Q: What does r2SCAN+rVV10 give for As2S (#63)?
A: The unit-cell volume is 305.2 Å³, the number of atoms in the cell is 12 and the volume per atom is 25.43 Å³.

Q: What does DFT-HSE06 give for BaFeRhP2 (I-4m2)?
A: The unit cell volume (10 atoms) is 185.9 Å³ and the volume per atom is 18.59 Å³.

Task: estimate the B3LYP result for Pd3Gd (#221).
Answer: cell volume 73.80 Å³ and number of formula units Z 1

Q: What does HSEsol give for SrCa3S4 (Cmmm)?
A: The conventional cell volume (16 atoms) is 376.5 Å³.

Task: estimate the PET-OMAD-S (machine-learned potential) result for B2 ruthenium monoaluminide (#221).
Answer: volume of the unit cell 26.31 Å³ and number of formula units Z 1

Q: What does DFT-PBE give for boron subarsenide (B6As)?
A: The volume of the unit cell (hexagonal axes, 42 atoms) is 391.1 Å³.

Task: estimate the r2SCAN+U result for Cu11Mn13O32 (R3).
Answer: unit cell volume (hexagonal axes) 1725 Å³ and number of formula units Z 3

Task: estimate the PET-MAD-S 1.6 (machine-learned potential) result for HfTa2NbO8 (Imm2).
Answer: unit cell volume 286.8 Å³ and number of formula units Z 2

Task: estimate the PET-OMat-S+D3(BJ) (machine-learned potential) result for PbSb2O6-type calcium metaantimonate.
Answer: unit cell volume (9 atoms) 121.4 Å³

Q: What does DFT-PBEsol give for beta-antimony dioxide (#15)?
A: The cell volume (24 atoms) is 306.2 Å³.

Task: estimate the SevenNet-l3i5 (machine-learned potential) result for 8H-zinc monosulfide.
Answer: volume of the unit cell (Z = 8) 323.9 Å³

Task: estimate the MS0 result for CrV2Ti (#225).
Answer: volume of the conventional unit cell 214.9 Å³, number of atoms in the cell 16 and volume per atom 13.43 Å³

Task: estimate the vdW-DF3-opt2 result for scheelite hafnium germanate.
Answer: volume of the conventional unit cell (24 atoms) 249.6 Å³

Task: estimate the DFT-PBEsol result for ZrScLa2P4 (#10).
Answer: volume of the conventional unit cell (8 atoms) 174.8 Å³

Q: What does DFT-r2SCAN give for La3YO6 (Cm)?
A: The unit-cell volume is 969.0 Å³ and the number of atoms in the cell is 60.

Q: What does PET-OMat-S (machine-learned potential) give for ZnTi2 (#189)?
A: The cell volume V (Z = 2) is 97.83 Å³.

Task: estimate the DFT-PBEsol result for Al2GaInN4 (#25).
Answer: cell volume V 94.42 Å³, number of formula units Z 1 and volume per atom 11.80 Å³

Task: estimate the r2SCAN+rVV10 result for C19H12O2S (P-1).
Answer: unit-cell volume (68 atoms) 653.5 Å³

Q: What does PET-OMat-S (machine-learned potential) give for RhCo4 (#87)?
A: The unit cell volume is 116.7 Å³ and the number of formula units Z is 2.

Task: estimate the GFN1-xTB (tight binding) result for ordered Si0.1875Ge0.8125 (#156).
Answer: unit cell volume (16 atoms) 382.0 Å³

Task: estimate the DFT-r2SCAN result for Rh2ScSb (#139).
Answer: volume of the unit cell (8 atoms) 131.5 Å³

Task: estimate the MACE-MPA-0 (machine-learned potential) result for InBiS2 (R-3m).
Answer: conventional cell volume (hexagonal axes, Z = 3) 312.5 Å³ and volume per atom 26.04 Å³

Q: What does r2SCAN+rVV10 give for ZrSc2Te4 (#65)?
A: The cell volume (14 atoms) is 387.7 Å³.

Task: estimate the DFT-HSE06 result for In4AsSb3 (#160).
Answer: unit-cell volume (hexagonal axes) 802.0 Å³ and number of formula units Z 3